First-principles data

At the r2SCAN level, a (0001)-oriented Ti2AgN surface in P6_3/mmc shows a surface energy of 1.61 J/m2.
At the r2SCAN+rVV10 level, a (001)-oriented La2RuTl surface in P4/mmm shows a surface energy of 1.10 J/m2.
At the r2SCAN level, a (110)-oriented Sr2PdAs2 surface in Immm shows a surface energy of 0.58 J/m2.
According to PBE, a (001)-oriented Th5Ge2S3 surface in I4/mmm has a surface energy of 0.75 J/m2.
According to PBE, a (0001)-oriented hcp cadmium metal surface (7.9 Å thick film) has a surface energy of 0.26 J/m2. Experiment gives Cd (phase not stated) a mean surface energy of 0.67 J/m² (573 K).
According to PBE, a (11-20)-oriented InGaNAs surface in R3m (7.4 Å thick film) has a surface energy of -0.10 J/m2.
According to r2SCAN, a (001)-oriented CoAl12 surface in I4/mmm (same facet, different termination) has a surface energy of 1.13 J/m2.
At the PBE level, the (0001) surface of corundum-type In2O3 in R-3c (4.9 Å film) shows a surface energy of 1.07 J/m2.
At the r2SCAN level, the (20-21) surface of ScPtSn in P-62m shows a surface energy of 1.24 J/m2.
At the LAK level, a (0001)-oriented trigonal tellurium surface (11.9 Å thick film) (remark: doubtful: it includes the strain energy of another functional's geometry) shows a surface energy of 0.20 J/m2.
At the PBE level, a (211)-oriented PdCu7 surface in Im-3m shows a surface energy of 1.37 J/m2.
At the PET-MAD-S 1.6 (machine-learned potential) level, a (11-20)-oriented HfTiH4 surface in R-3m (4.9 Å thick film) shows a surface energy of 1.77 J/m2.